Simulation summary

Compound & Space group & Theory & Remark & Result \\
\hline
LiFe11O17 & Cm & PBE+U & - & unit cell volume (58 atoms) 756.3 Å³ \\
SnGeSiTe6 & Cc & SevenNet-0 (machine-learned potential) & doubtful: it relaxed to a cell whose proportions differ from the given one's by over 8% & unit cell volume 1344 Å³; number of atoms in the cell 36; volume per atom 37.35 Å³ \\
MnTl4S3 & P-3m1 & r2SCAN & - & unit cell volume 221.8 Å³; number of formula units Z 1 \\
LaIrIn2 & Cmcm & PBEsol & - & unit cell volume 362.8 Å³; number of formula units Z 4 \\
LiTlMgTe2 & I-4m2 & HSEsol & - & unit cell volume (10 atoms) 288.4 Å³; volume per atom 28.84 Å³ \\
LiZrNiIn & P4222 & MACE-MPA-0 (machine-learned potential) & - & unit cell volume 270.2 Å³; number of formula units Z 4; volume per atom 16.89 Å³ \\
Zn3Co6Mo2Cr & Cmmm & PBEsol & - & unit cell volume (24 atoms) 278.2 Å³ \\
WO2F2 (tungsten difluoride dioxide) & Cmcm & r2SCAN+rVV10 & - & unit cell volume 248.8 Å³; number of formula units Z 4; volume per atom 12.44 Å³ \\
SiCl3 & R-3 & optPBE-vdW & - & unit cell volume (hexagonal axes, Z = 6) 705.3 Å³ \\
Ta (tantalum) & Fd-3m & rMS-RPBEl & - & unit cell volume (24 atoms) 441.8 Å³ \\
GaAlNP & P3m1 & r2SCAN & - & unit cell volume 60.33 Å³; number of atoms in the cell 4; volume per atom 15.08 Å³ \\
HgNi2Y2 & Cmmm & r2SCAN & - & unit cell volume (Z = 2) 199.2 Å³ \\
InGa4Al3N8 & Cm & SevenNet-0 (machine-learned potential) & - & unit cell volume 377.0 Å³; number of formula units Z 2 \\
HfAgScSe4 & Imma & r2SCAN & - & unit cell volume (28 atoms) 701.1 Å³ \\
alpha-molybdenum disilicide & I4/mmm & r2SCAN+rVV10 & - & unit cell volume 79.80 Å³; number of formula units Z 2 \\
WZr4N5 & R-3m & PBEsol & - & unit cell volume (hexagonal axes) 341.6 Å³; number of formula units Z 3 \\
δ-vanadium nitride & - & r2SCAN & - & unit cell volume 69.21 Å³; number of atoms in the cell 8 \\
Sn2NiCuAg4 & P-4m2 & PBEsol & - & unit cell volume (8 atoms) 131.3 Å³; volume per atom 16.41 Å³ \\
Ni2Pd4PtCo & R3m & PBEsol & - & unit cell volume (hexagonal axes) 318.3 Å³; number of formula units Z 3; volume per atom 13.26 Å³ \\
cubic hafnium(IV) nitride & - & optB86b-vdW & - & unit cell volume 298.8 Å³; number of formula units Z 4 \\
AlRh2Ta & P4/mmm & LDA & - & unit cell volume (4 atoms) 55.80 Å³ \\
ZnSnSbBi & R3m & MACE-MPA-0 (machine-learned potential) & - & unit cell volume (hexagonal axes) 403.8 Å³; number of formula units Z 3 \\
ZnAgCu2 & Pm & PBEsol & - & unit cell volume (4 atoms) 53.00 Å³ \\
AlGa2ScO6 & R3 & r2SCAN & - & unit cell volume (hexagonal axes) 294.1 Å³; number of atoms in the cell 30; volume per atom 9.803 Å³ \\
BeSiO3 & R-3c & r2SCAN & - & unit cell volume (hexagonal axes, Z = 6) 218.4 Å³ \\
BaPS3 & P2_1/c & r2SCAN & - & unit cell volume (Z = 4) 528.6 Å³ \\
Ga2Fe & P4/mmm & r2SCAN & not the ground state; doubtful & unit cell volume 44.09 Å³; number of atoms in the cell 3; volume per atom 14.70 Å³ \\
RbGeB3O7 & Pna2_1 & r2SCAN & - & unit cell volume 621.6 Å³; number of formula units Z 4 \\
GdO(OH) (gadolinium oxyhydroxide) & R-3m & r2SCAN+rVV10 & - & unit cell volume (hexagonal axes) 287.0 Å³; number of atoms in the cell 24 \\
CS2 (carbon disulfide) & Cmce & r2SCAN+rVV10 & - & unit cell volume 302.0 Å³; number of formula units Z 4 \\
Ni7Ta & C2/m & PBEsol & - & unit cell volume (Z = 2) 178.1 Å³; volume per atom 11.13 Å³ \\
NbPtAu & P4mm & r2SCAN & - & unit cell volume (6 atoms) 99.84 Å³; volume per atom 16.64 Å³ \\